Simulation summary

r²SCAN run on AcNaTe₂O₈ (space group I4̄, No. 82) finished: E_hull = 66 meV/atom, energy of cohesion = 4.43 eV atom⁻¹, density = 5.90 g cm⁻³, SOC-corrected formation energy = -1.768 eV atom⁻¹
r²SCAN run on GaInPd (space group Pnma, No. 62) finished: optical reflectivity R at 450 nm = 64 %, optical reflectivity R at 550 nm = 64 %, optical reflectivity R at 633 nm = 66 %, optical reflectivity R at 650 nm = 67 %
HSE06+SOC run on calcite-type AlBO3 (space group R-3c), electrons finished: peak τ-scaled power factor σS²/τ at room temperature = 7.7 ×10¹⁰ W/(m K² s), peak τ-scaled power factor σS²/τ at 600 K = 19 ×10¹⁰ W/(m K² s), peak τ-scaled power factor σS²/τ at 900 K = 30 ×10¹⁰ W/(m K² s)
r²SCAN run on PtBaGe (space group P2₁3, No. 198) finished: resistivity temperature coefficient α at room temperature = 0.35 % per K, electrical resistivity at 77 K = 6.8 uOhm cm, 8 nm wire resistivity at room temperature along the best of three axes = 81 uOhm cm, electronic mean free path λ at room temperature weighted by contribution to the current = 13 nm, Drude scattering time τ at room temperature = 23 fs, κel at room temperature from the Wiedemann–Franz relation = 20 W/(m K)